Calculated properties

At the r²SCAN level, ScAlSi in P4/nmm shows a total spin moment per formula unit of 0.00 μB.
At the r²SCAN level, Al3GeSe2 in P3m1 shows a total spin moment per formula unit of 0.00 μB.
According to vdW-DF-cx, GeReS<sub>3</sub> in P1 has a total spin moment per formula unit of 0.00 μB.
According to PBE, Sr<sub>3</sub>CoFe<sub>2</sub>O<sub>6</sub> in P4/mmm (remark: another spin order may be lower) has a total spin moment per formula unit of 8.57 μB.